Task: estimate the r2SCAN with spin-orbit coupling, self-consistent result for Cr3PoTe3 (space group Cm).
Answer: self-consistent r2SCAN magnetocrystalline anisotropy constant K 1.11 MJ/m³ and MAE per magnetic atom (r2SCAN, self-consistent) 0.413 meV

Task: estimate the r2SCAN with spin-orbit coupling, self-consistent result for tetragonal Mn2IrGa (space group I-4m2, No. 119).
Answer: self-consistent r2SCAN magnetocrystalline anisotropy constant K 4.95 MJ/m³ and MAE per magnetic atom (r2SCAN, self-consistent) 0.857 meV